Compound, Space group, System, Functional, Result
beta-vanadium pentoxide, P21/m, Co_V, "the study of a defect (r²SCAN+rVV10, against HSE06's band edges)", "defect's formation energy in mid-gap, under the growth that favours it 2.83 eV"
Ag2Al2SeS3, C2, Cd_Al, "the study of a defect (r²SCAN, against HSE06's band edges)", "defect's formation energy in mid-gap, under the growth that favours it 0.72 eV"
RbNi2AlO6, R-3, Co_Ni, "the study of a defect (r²SCAN, against HSE06's band edges)", "defect's formation energy in mid-gap, under the growth that favours it 0.65 eV"
aluminum molybdate, Pbcn, H_i, "the study of a defect (r²SCAN, against HSE06's band edges)", "defect's formation energy in mid-gap, under the growth that favours it 0.45 eV"
ordered In1.5Ga0.5O3, R-3, F_i, "the study of a defect (r²SCAN, against HSE06's band edges)", "defect's formation energy in mid-gap, under the growth that favours it 2.01 eV; interstitial's formation energy in mid-gap, from its element -0.83 eV"
Zn2SiO4, R-3, In on Si's site, "the study of a defect (r²SCAN, against HSE06's band edges, with one trapped carrier's self-interaction removed)", "defect's formation energy in mid-gap, under the growth that favours it 2.69 eV"